Simulation summary

Calculations on C12H12HgI2N2 (space group No. 2) with r2SCAN+rVV10 yield an electrons per atom (filled shells, N 2p) of 3.5, a band centre from the valence band top (filled shells, N 2p) of -4.45 eV, an electrons per atom (filled shells, H 1s) of 0.7, a band centre from the valence band top (filled shells, H 1s) of -5.53 eV, an electrons per atom (filled shells, Hg 5d) of 10 and a band centre from the valence band top (filled shells, Hg 5d) of -5.69 eV.
Calculations on As vacancy in zircon-type YAsO4 (space group I41/amd) with HSE06 hybrid DFT (remark: further charges may be stable) yield a transition level above valence band (-3/-5) of 4.41 eV and a transition level below conduction band (-3/-5) of 1.70 eV.
Calculations on Nb2RhIr (space group P4/mmm) with r2SCAN meta-GGA yield an electrons per atom (filled shells, Nb 4d) of 4.1, a band centre from the Fermi level (filled shells, Nb 4d) of -2.59 eV, an electrons per atom (filled shells, Rh 4d) of 8.2, a band centre from the Fermi level (filled shells, Rh 4d) of -2.97 eV, an electrons per atom (filled shells, Ir 5d) of 7.9 and a band centre from the Fermi level (filled shells, Ir 5d) of -3.22 eV.
With r2SCAN meta-GGA, we obtain for Hf3AlN (space group No. 63) (T/K = 600) (remark: metallic, and in good metals electrons carry most of the heat; by r2SCAN, their part is 24 W/(m K) at 300 K; the lattice part leaves out scattering by electrons, so may be too high) a lattice thermal conductivity of 8.8 W/(m K), an isotopically pure lattice thermal conductivity of 9.0 W/(m K), a lattice thermal conductivity in 100 nm grains of 6.1 W/(m K), a lattice thermal diffusivity of 3.7 mm²/s, an isochoric heat capacity of 2.40 MJ/(m³ K) and a heat capacity weighted anharmonic linewidth percent of frequency of 0.78.
Calculations on monazite-type calcium sulphate with r2SCAN meta-GGA yield an electronic permittivity of 2.72, an ionic permittivity of 6.14, a refractive index of 1.65, a birefringence of 0.042, a reflectance below the gap of 0.060 and an electronic polarisability of 6.19 Å³ per formula unit. Measurements on CaSO4 (anhydrite) find a refractive index of 1.57 (at 589 nm, birefringent, single value). Measurements on CaSO4 (anhydrite, Cmcm) find an electronic permittivity of 2.5 (polycrystal, at optical frequencies) and a size of the birefringence of 0.044 (at 589 nm, gamma minus alpha).
Calculations on cubic YZn(110) on a cubic Mg3NF3(100) substrate with r2SCAN+rVV10 (remark: this method failed a lab check: work of separation) yield a work of separation of 0.90 J/m².
With r2SCAN+U, we obtain for HgNiPuO6 (space group No. 15) a calculated least direct gap of 1.00 eV and a calculated band gap with spin-orbit coupling of 0.84 eV.
Calculations on BaS3 (space group P21212) with r2SCAN+rVV10 yield an elastic constant (C11) of 65.2 GPa, an elastic constant (C12) of 19.2 GPa, an elastic constant (C13) of 16.2 GPa, an elastic constant (C22) of 73.9 GPa, an elastic constant (C23) of 16.9 GPa and an elastic constant (C33) of 75.2 GPa.
Calculations on spinel magnesium indate with a learned potential, harmonic, on a structure that the potential relaxed and DFT didn't yield a lowest optical phonon at Γ (negative if imaginary) by a learned potential of 89 cm⁻¹, a highest phonon at Γ without the LO shift by a learned potential of 612 cm⁻¹, a lowest phonon among the waves that double the cell (negative if imaginary) by a learned potential of 79 cm⁻¹, a most imaginary phonon (negative, or 0 if there is none) by a learned potential of 0 cm⁻¹, a top of the phonon spectrum by a learned potential of 657 cm⁻¹ and a mean phonon frequency by a learned potential of 352 cm⁻¹.
With r2SCAN meta-GGA, we obtain for Zr2GeTe (space group No. 160) a resistivity times mean free path along worst axis of 289 ×10⁻¹⁶ Ω m².
With HSE06 hybrid DFT, we obtain for MgAl2SiAs4 (space group I-4) a volume of 23.2 Å³ per atom.
Calculations on V2CrTe6 (space group No. 12) with r2SCAN+rVV10 yield an energy of formation of -0.40 eV per atom.
Calculations on scheelite-type LuVO4 (space group I41/a) with r2SCAN meta-GGA yield a highest phonon frequency of 917 cm-1, a highest longitudinal phonon frequency at gamma of 915 cm-1, a mean phonon frequency of 388 cm-1, a Debye temperature of the mean phonon frequency of 743 K, a widest phonon gap of 204 cm-1 and a zero point energy of 72.1 meV/atom.
With r2SCAN+rVV10, we obtain for the 121Sb Mössbauer spectrum of ScSb2S4Br (space group No. 12) a mean isomer shift against InSb of -6.08 mm/s.
Calculations on Bi3CuS5 (space group No. 12) with r2SCAN + spin-orbit coupling (remark: The undoped crystal's own electrons and holes change the coefficient by 10 μV/K or more up to 10¹⁹ per cm³ at 300 K, up to 10²⁰ at 600 K and up to 10²⁰ at 900 K, and the second set's often at heavier doping and lower temperature too. Those values, of which some even have their sign reversed, hang on the gap, and on giving electrons and holes the same relaxation time. r2SCAN usually makes a gap too narrow. HSE06 gives these bands a gap of 0.38 eV) yield a undoped conductivity over relaxation time (best conducting, 300 K) of 0.66 ×10¹⁸ per Ω m s, a undoped conductivity over relaxation time (best conducting, 600 K) of 4.2 ×10¹⁸ per Ω m s, a undoped conductivity over relaxation time (best conducting, 900 K) of 9.1 ×10¹⁸ per Ω m s, a undoped conductivity over relaxation time (second, 300 K) of 0.33 ×10¹⁸ per Ω m s, a undoped conductivity over relaxation time (second, 600 K) of 2.1 ×10¹⁸ per Ω m s and a undoped conductivity over relaxation time (second, 900 K) of 4.9 ×10¹⁸ per Ω m s.
With r2SCAN+rVV10, we obtain for Cu2CrS4 (space group P-42m) (at 600 K) a median speed (heat carriers along the worst direction) of 1.5 km/s and a median lifetime (heat carriers along the worst direction) of 13 ps.
With r2SCAN meta-GGA, we obtain for K2Cd2PoO6 (space group C2/m) an energy above hull of 0.0 meV/atom, a cohesive energy of 3.40 eV/atom, a density of 5.59 g/cm³ and a formation energy with spin-orbit coupling of -1.241 eV/atom.
With r2SCAN meta-GGA, we obtain for BaCa10Mg2 (space group Fmmm) a plasma frequency of 2.81 eV, a rms Fermi velocity of 3.31 ×10⁵ m/s, a resistivity times mean free path of 22.9 ×10⁻¹⁶ Ω m², a lowest plasma frequency of 2.55 eV, a highest plasma frequency of 3.21 eV and a resistivity times mean free path along best axis of 18.7 ×10⁻¹⁶ Ω m².
With r2SCAN meta-GGA, we obtain for Gd5Ru19P12 (space group No. 189) a mean Bader basin volume (Gd) of 15.6 Å³, a mean Bader basin volume (Ru) of 15.4 Å³ and a mean Bader basin volume (P) of 13.7 Å³.
Calculations on Ba4Sr3Au (space group No. 123) with r2SCAN meta-GGA yield a states at Fermi level with spin-orbit coupling of 0.81 per eV per atom.
Calculations on Ga2TaNb2S6 (space group R32) with r2SCAN+rVV10 yield a field gradient Vzz (S) of 2.69 ×10²¹ V/m², a field gradient's asymmetry (S) of 0.59, a quadrupole coupling size (S) of 4.52 MHz and a highest NQR line (S) of 2.39 MHz.
Calculations on hcp metallic lead (C2/m starting geometry) with PET-OMAD-S (machine-learned potential) (remark: without LO-TO splitting) yield a top optical phonon of 61 cm⁻¹.
With r2SCAN+rVV10 shifted to the HSE06 gap, we obtain for PbSnCl4 (space group P21/c) an onset of direct absorption at 1 per μm of 3.46 eV, a calculated onset above band gap of 0.08 eV, an onset of direct absorption at 10 per μm of 3.93 eV, a direct absorption at 589 nm of 0.00 per μm and an efficiency of an ideal solar cell 0.5 μm thick by direct absorption of 1.4 %.
Calculations on HfTi4N5 (space group No. 71) with PET-OMat-S (machine-learned potential) yield a volume of 10.1 Å³ per atom.
Calculations on CaCu2SiTe4 (space group I-42m) with DFT (PBEsol) yield a lowest optical phonon at the zone centre (negative if imaginary) of 12.31 cm⁻¹.
Calculations on phosphorus(III) chloride (PCl3) (space group No. 62) with HSE06 hybrid DFT yield a calculated least direct gap of 4.90 eV and a calculated band gap with spin-orbit coupling of 4.88 eV.
Calculations on the GaAs1−xPx (x = 0.3125)/AlAs heterojunction on a (001) Al0.6875Ga0.3125As substrate with HSE06 + spin-orbit coupling yield an electron barrier from the first layer into the second of -0.055 eV, a hole barrier from the first layer into the second of 0.517 eV, a calculated first layer's gap of 1.524 eV and a calculated second layer's gap of 1.986 eV.
With r2SCAN+rVV10, we obtain for CaFe2O4-type BaDy2S4 a hole mass (along a) of 0.50 m_e, a hole mass (along c) of 1.7 m_e and a hole mass (along b) of 2.4 m_e.
Calculations on Ag2Ga7 (space group No. 162) with r2SCAN meta-GGA yield an absorption of a small sphere in water (400 to 700 nm) of 5.0 μm²/μm³ and an absorption of a small sphere in water (700 to 1350 nm) of 1.3 μm²/μm³.
With r2SCAN meta-GGA, we obtain for Y2RuGa4Ge2 (space group I4/mmm) a bulk modulus of 90 GPa.
With r2SCAN+rVV10, we obtain for RbTlZn2Cl6 (space group No. 15) an energy above hull of 5 meV/atom, a cohesive energy of 3.03 eV/atom, a density of 4.05 g/cm³ and a formation energy with spin-orbit coupling of -1.569 eV/atom.
Calculations on holes in BaTiGe2O7 (space group No. 5) with r2SCAN + spin-orbit coupling yield a Seebeck coefficient at 600 K (doping 1e+18 per cm³) of 765 μV/K, a Seebeck coefficient at 600 K (doping 1e+19 per cm³) of 567 μV/K, a Seebeck coefficient at 600 K (doping 1e+20 per cm³) of 371 μV/K and a Seebeck coefficient at 600 K (doping 1e+21 per cm³) of 186 μV/K.